According to r2SCAN+rVV10 with HSE06 band edges, PtF4 (110) [Fdd2] with a CdP2 (100) [Pna21] overlayer has a VBM of CdP2 relative to PtF4 of 1.36 eV and a CBM of CdP2 relative to PtF4 of 0.18 eV.

At the r2SCAN+rVV10 with HSE06 band edges level, Sr2Si (001) [Pnma] with a GaAs (100) [F-43m] overlayer shows a VBM of GaAs relative to Sr2Si of -0.0680 eV and a CBM of GaAs relative to Sr2Si of 0.446 eV.